Computed values

crystal; space group; case; method; result
ZnGaAsS; R3m; temperature: 300, mass of: Ga, mass: 27.0; Boltzmann equation in r²SCAN, with Ga's mass set to 27; "share of κ_lat due to interband phonon tunnelling at 300 K (r2SCAN, Boltzmann equation, mass substitution on one element) 0.48 %; four-phonon scattering fraction for heat-carrying modes at 300 K from the Boltzmann transport equation with r2SCAN and an altered atomic mass for one element 10.9 %; phonon mean free path at 50% cumulative lattice thermal conductivity at 300 K (BTE, r2SCAN, one element's mass changed) 223.5 nm; κ_ph,a (300 K, r2SCAN BTE, modified mass for one atomic species) 20.59 W/(m·K); κ_L along b at 300 K (r2SCAN, phonon BTE, modified mass for one element) 20.59 W/(m·K); κ_L along c at 300 K (r2SCAN BTE, mass of one atomic species changed) 19.54 W/(m·K)"
CaPd7As2; No. 139; -; r2SCAN; bulk modulus 130 GPa